DFT results

crystal	symmetry	functional	remark	result
K2CrF6 (potassium hexafluorochromate(IV))	I4/mmm, no. 139	r2SCAN+rVV10	-	volume of the unit cell (Z = 2) 259.7 Å³
GeSbAs2Te	P1, no. 1	vdW-DF3-opt2	-	unit cell volume (Z = 2) 257.8 Å³
Hf14Ge3N12	P-6m2, no. 187	r2SCAN meta-GGA	-	unit cell volume (Z = 1) 374.1 Å³; volume per atom 12.90 Å³
chalcopyrite ZnSiP2	I-42d	LAK	-	unit cell volume (16 atoms) 311.2 Å³
Cu2ZnSnS4	Pmc21	PET-OMat-S+D3(BJ) (machine-learned potential)	-	unit-cell volume 313.4 Å³; number of formula units Z 2
herzenbergite (tin(II) sulfide)	-	vdW-DF-cx	doubtful: it relaxed to a cell whose proportions differ from the given one's by over 8%	volume of the unit cell (8 atoms) 188.3 Å³
HfPdSi	Pnma, no. 62	r2SCAN meta-GGA	-	cell volume V 192.2 Å³; number of formula units Z 4
InCr(BO3)2	R-3, no. 148	r2SCAN+U+rVV10	-	unit cell volume (hexagonal axes, Z = 3) 284.4 Å³
Li2ICl	P4/mmm	GGA-PBE	-	volume of the conventional unit cell 90.97 Å³; number of formula units Z 1
Sc3In3SnSe8	R-3m	PET-MAD-S 1.6 (machine-learned potential)	-	volume of the conventional unit cell (hexagonal axes) 1218 Å³; number of formula units Z 3
CuAl2PN4	I-42m, no. 121	r2SCAN meta-GGA	-	unit cell volume 159.2 Å³; number of atoms in the cell 16; volume per atom 9.950 Å³
Ga2OSe2	Cm	r2SCAN+rVV10	-	volume of the conventional unit cell 220.0 Å³; number of atoms in the cell 10; volume per atom 22.00 Å³
LaDyO2Cl2	P4mm, no. 99	r2SCAN+rVV10	-	cell volume 107.4 Å³; number of formula units Z 1
chalcopyrite CuAlS2	I-42d	r2SCAN meta-GGA	-	unit-cell volume 293.8 Å³; number of atoms in the cell 16
LiMg3Ir2GaGe	P-3m1, no. 164	r2SCAN+rVV10	-	cell volume (Z = 2) 268.0 Å³; volume per atom 16.75 Å³
NiS (nickel monosulfide)	F-43m, no. 216	GGA-PBE	-	volume of the unit cell 128.4 Å³; number of formula units Z 4
Zr2Ni2H	Pm	r2SCAN meta-GGA	-	conventional cell volume (Z = 1) 67.65 Å³
HfSnGe2O8	C2/m	MACE-MPA-0 (machine-learned potential)	-	unit cell volume (24 atoms) 267.6 Å³
RbNaAu4P2	I-4, no. 82	GGA-PBEsol	-	cell volume V 468.6 Å³; number of atoms in the cell 16
Ta3Mo3N4	P4mm, no. 99	r2SCAN meta-GGA	-	volume of the conventional unit cell (Z = 1) 115.7 Å³; volume per atom 11.57 Å³
Ba2Sc12Pd10CuSb12S2	Pmm2	r2SCAN meta-GGA	-	volume of the unit cell (39 atoms) 880.2 Å³; volume per atom 22.57 Å³
Ba2Ga3Si	P-6m2, no. 187	GGA-PBEsol	-	volume of the unit cell 161.2 Å³; number of atoms in the cell 6; volume per atom 26.86 Å³
Hg(SCN)2 (mercuric thiocyanate)	C2/m, no. 12	r2SCAN+rVV10	-	conventional cell volume 267.7 Å³; number of atoms in the cell 14
SrPdGe3	I4mm, no. 107	r2SCAN meta-GGA	-	unit cell volume (Z = 2) 206.8 Å³; volume per atom 20.68 Å³
TiSnTe6	Pm	rev-vdW-DF2	-	volume of the conventional unit cell (Z = 1) 246.5 Å³
Y2Au2Te	Amm2, no. 38	MACE-MPA-0 (machine-learned potential)	-	cell volume (Z = 2) 270.1 Å³
BeZnCuGaS4	I-4, no. 82	GGA-PBEsol	-	unit cell volume 277.9 Å³; number of atoms in the cell 16
LiSi2P3	Cc, no. 9	HSE06 hybrid DFT	-	cell volume V (Z = 4) 449.3 Å³
ScHf3Zr3	P63/m	r2SCAN meta-GGA	-	unit cell volume (14 atoms) 322.6 Å³
MgSi2B12	Cm	r2SCAN meta-GGA	-	cell volume (60 atoms) 570.0 Å³
AlSb (aluminum antimonide)	P6_3/mmc, no. 194	GGA-PBE	-	cell volume 96.94 Å³; number of formula units Z 2
C15 TaV2	Fd-3m, no. 227	r2SCAN meta-GGA	-	cell volume V 357.8 Å³; number of atoms in the cell 24